| crystal | symmetry | case | theory | remark | result | measured |
|---|---|---|---|---|---|---|
| MnNi<sub>5</sub> | #189 | (0001)-plane biaxial strain: -1.5% | HSE12s | - | density of states within about 0.2 eV of the Fermi level 0.311 states/eV per atom; spin polarisation near the Fermi level -34.14 %; largest spin moment on one atom 4.334 μB | - |
| MoNi<sub>8</sub> | #139 | - | r2SCAN meta-GGA | - | log moment slope with log volume 3.46; hydrostatic bulk modulus 234 GPa | - |
| CdIn<sub>2</sub>SnAs<sub>4</sub> | #121 | - | r2SCAN meta-GGA | - | volume 28.4 Å³/atom | - |
| Sr2Zn2Sb2O | P63/mmc | neutral Li interstitial, 42-atom cell | rVV10 | - | theoretical widest gap near the Fermi level 0.622 eV; theoretical gap between filled and empty levels 0.000 eV | - |
| Mg<sub>2</sub>Rh<sub>5</sub>AuB<sub>2</sub> | #127 | - | r2SCAN meta-GGA | - | colour CIELAB (L*) 80; colour CIELAB (a*) -3; colour CIELAB (b*) 5; colour CIELAB (C*) 6 | - |
| CuNiPt<sub>2</sub>O<sub>6</sub> | #65 | - | r2SCAN+U | - | energy above hull 46 meV/atom; density 9.59 g/cm³; formation energy with spin-orbit coupling -0.819 eV/atom | - |
| Ti<sub>3</sub>Sn<sub>7</sub>O<sub>20</sub> | #65 | substitutional Al impurity at the Ti site, Wyck. 2a, frac. coords. 0 0 0 | r2SCAN with HSE06 band edges | further charges may be stable | emission width at 300 K (electron capture at charge 0) 0.66 eV | - |
| stannic sulfide | #205 | - | HSE06 hybrid DFT | - | theoretical band gap 0.83 eV | SnS2 (2H): band gap = 2.18 eV |
| nickel cyanamide | #166 | (0001)-plane biaxial strain: -4.5% | PBEsol+SOC | - | largest spin moment on one atom 1.159 μB; largest orbital moment on one atom, in size 0.110 μB | - |
| plumbic oxide | #62 | - | r2SCAN meta-GGA | - | mean surface energy of the equilibrium shape 0.74 J/m²; share of the equilibrium shape on its main form of face 36 %; flatness of the equilibrium shape 1.22; elongation of the equilibrium shape 1.25; sphericity of the equilibrium shape 0.92; formation energy of a 5 nm particle -0.811 eV per atom | - |
| CrMoN<sub>2</sub> | #123 | - | DFT-LDA | - | density of states within about 0.2 eV of the Fermi level 0.757 states/eV per atom; mean Fermi velocity 3.804 10⁵ m/s; spin polarisation near the Fermi level 11.74 %; largest spin moment on one atom 1.890 μB | - |
| CsK<sub>2</sub>BO<sub>3</sub> | #59 | - | r2SCAN meta-GGA | - | distance to the next valence band 0.02 eV | - |
| Ba3In4Ge2 | C2/m | - | DFT (PBEsol) | - | lowest optical phonon at the zone centre (negative if imaginary) 23.56 cm⁻¹ | - |
| LiScPdNi | F-43m | on the lattice of MgScPdNi | HSE06 hybrid DFT | - | density of states within about 0.2 eV of the Fermi level 0.380 states/eV per atom; largest spin moment on one atom 0.001 μB | - |
| CsAc(CO<sub>3</sub>)<sub>2</sub> | #15 | - | r2SCAN meta-GGA | - | bulk modulus 46 GPa | - |
| InPS<sub>4</sub> (100) [I-4] grown on InN (11-20) [P6<sub>3</sub>mc] | - | - | r2SCAN+rVV10 | - | work of separation 0.60 J/m²; shortest distance across 1.69 Å; interface dipole 1.22 eV | - |
| spinel CuCr<sub>2</sub>Te<sub>4</sub> | - | ferromagnetic alignment | HSE12s | - | largest spin moment on one atom 3.342 μB | CuCr2Te4 (spinel, Fd-3m): ordered moment = 3.1118 μB (for Cr, 4.2 K, B site) |
| HfTi3C4 | Pm-3m | - | PBEsol+DMFT | - | largest lasting moment of a d shell in the paramagnet 0.000 μB; largest instantaneous moment of a d shell 1.481 μB; mass enhancement of the quasiparticles 1.033 | - |
| BaSrAuN | #63 | mobile electrons | r2SCAN with spin–orbit coupling | The undoped crystal's own electrons and holes change the coefficient by 10 μV/K or more up to 10¹⁸ per cm³ at 300 K, up to 10²⁰ at 600 K and up to 10²⁰ at 900 K, and the second set's often at heavier doping and lower temperature too. Those values hang on the gap, and on giving electrons and holes the same relaxation time. r2SCAN usually makes a gap too narrow | Seebeck coefficient at 600 K (doping 1e+18 per cm³) -64 μV/K; Seebeck coefficient at 600 K (doping 1e+19 per cm³) -115 μV/K; Seebeck coefficient at 600 K (doping 1e+20 per cm³) -164 μV/K; Seebeck coefficient at 600 K (doping 1e+21 per cm³) -49 μV/K | - |
| Zr2ZnSb3 | P-4m2 | - | r2SCAN meta-GGA | - | shear modulus 53.6 GPa; Young's modulus 135 GPa; Poisson ratio 0.26; density 7.51 g/cm³; hydrostatic bulk modulus 93.8 GPa; universal anisotropy index 0.42 | - |
| ZrPd<sub>4</sub>Sn | #65 | - | r2SCAN meta-GGA | - | field gradient Vzz (Zr) 1.05 ×10²¹ V/m²; field gradient's asymmetry (Zr) 0.01; quadrupole coupling size (Zr) 4.49 MHz; highest NQR line (Zr) 1.35 MHz; field gradient Vzz (Sn) 4.00 ×10²¹ V/m²; field gradient's asymmetry (Sn) 0.35 | - |
| CsTl<sub>4</sub>Br<sub>5</sub> | #71 | - | r2SCAN+rVV10 | - | volume 38.0 Å³/atom | - |
| Na<sub>3</sub>Ca<sub>2</sub>NpSe<sub>6</sub> | #12 | - | r2SCAN+rVV10 | - | electron mass (along a) 1.4 m_e; electron mass (along b) 19 m_e; electron mass (normal to the ab plane) 32 m_e | - |
| Y<sub>3</sub>MnGa<sub>3</sub>Ge<sub>2</sub> | #189 | - | r2SCAN meta-GGA | - | elastic constant (C11) 132 GPa; elastic constant (C12) 50.4 GPa; elastic constant (C13) 56.1 GPa; elastic constant (C33) 165 GPa; elastic constant (C44) 75.3 GPa | - |